Computed values

Calculations on Be2TeS in I-42d, no. 122 (temperature: 300, grain: 20, mass of: S, mass: 127.6) with Boltzmann equation in r²SCAN, with S's mass set to 127.6 yield a mean phonon thermal conductivity κph for 20 nm grains at room temperature from the Boltzmann transport equation with r2SCAN force constants and an altered mass for one atomic species of 8.39 W/mK.